Simulation summary

We ran r²SCAN on Cu15ZnAl4 (P4/mmm) and found that its wavelength of the reflectance dip is 530 nm and its reflectivity at the bottom of the spectral dip is 38 %. When AgAuSn (R-3m, No. 166) is calculated with r²SCAN, the wavelength of the reflectance dip is 490 nm and the reflectivity at the bottom of the spectral dip is 52 %. We ran r²SCAN on HoRuB2 (Pnma, No. 62) and found that its wavelength of the reflectance dip is 440 nm and its reflectivity at the bottom of the spectral dip is 42 %. We ran r2SCAN+rVV10 on K3Pd3As2 (R-3m, No. 166) and found that its wavelength of the reflectance dip is 500 nm and its reflectivity at the bottom of the spectral dip is 14 %. When Sr3PtP4 (Immm, No. 71) is calculated with r²SCAN, the wavelength of the reflectance dip is 400 nm and the reflectivity at the bottom of the spectral dip is 30 %. We ran r²SCAN on Y4Ag2InAl (R-3m, No. 166) and found that its wavelength of the reflectance dip is 390 nm and its reflectivity at the bottom of the spectral dip is 41 %. When TiNiPt2 (I4/mmm, No. 139) is calculated with r²SCAN, the wavelength of the reflectance dip is 740 nm and the reflectivity at the bottom of the spectral dip is 51 %. When Ba2Pt2Zn (Fdd2, No. 43) is calculated with r²SCAN, the wavelength of the reflectance dip is 490 nm and the reflectivity at the bottom of the spectral dip is 36 %. We ran r²SCAN on C14 YOs2 and found that its wavelength of the reflectance dip is 490 nm and its reflectivity at the bottom of the spectral dip is 56 %. When Ca5LaZn6 (Cmmm, No. 65) is calculated with r²SCAN, the wavelength of the reflectance dip is 690 nm and the reflectivity at the bottom of the spectral dip is 57 %. When Ba2NdIrO6 (Fm-3m, No. 225) is calculated with r²SCAN, the wavelength of the reflectance dip is 400 nm and the reflectivity at the bottom of the spectral dip is 9 %. We ran r2SCAN+rVV10 on Hg2SnSiAs4 (I-4, No. 82) and found that its wavelength of the reflectance dip is 540 nm and its reflectivity at the bottom of the spectral dip is 39 %.